Computed values

crystal, symmetry, method, result
cubic Bi2O3, "P-43n, #218", r2SCAN meta-GGA, conventional cell volume (80 atoms) 1416 Å³
monoclinic Th(CO3)2, "C2/c, #15", r2SCAN meta-GGA, conventional cell volume (36 atoms) 425.5 Å³